Calculated properties

With r2SCAN+rVV10, we obtain for germanium antimonide (C2/m, #12) an elastic constant C11 of 43.5 GPa, an elastic constant C12 of 36.7 GPa, an elastic constant C13 of 8.9 GPa, an elastic constant C22 of 105 GPa, an elastic constant C23 of 11.9 GPa and an elastic constant C33 of 95.8 GPa. Calculations on PbAuF4 (P-1, #2) with r2SCAN+rVV10 yield a F 2p orbital occupancy per atom of 5.6 and a F 2p-band center vs. VBM (occupied states) of -3.13 eV. With PET-MAD-S 1.6 (machine-learned potential), we obtain for Ba2Ag2SeTeF2 (P4mm, #99) a min. optical phonon freq. at Γ (imag. as negative) of 52.15 cm-1. Calculations on Ta3Mo2Rh (P4/mmm) with PBEsol (remark: without LO-TO splitting) yield a maximum zone-center phonon frequency (no LO-TO splitting) of 249 cm-1. Calculations on AuSiP (R3m, #160) with r2SCAN yield an elastic shear modulus of 42.8 GPa, a Young's modulus of elasticity of 110 GPa, a Poisson's coefficient ν of 0.29, a ρ of 6.98 g/cm3, a K of 78.0 GPa and a Ranganathan–Ostoja-Starzewski anisotropy index of 3.4. With r2SCAN+U, we obtain for Na2CuCrF7 (Pnma) a volume of 12.4 Å³ per atom. Calculations on α-Ga4GeO8 with r2SCAN yield a conduction band edge slope dE_c/dT at 300 K with fixed lattice parameters of -0.23 meV/K, a CBM ZPR (fixed lattice) of -154 meV and a phonon-induced CBM shift at T = 300 K in a fixed cell of -189 meV. With r2SCAN, we obtain for BaPd3As2 (C2/m, #12) a dNN(Pd–As) of 2.46 angstrom and a dNN(Ba–As) of 3.36 angstrom.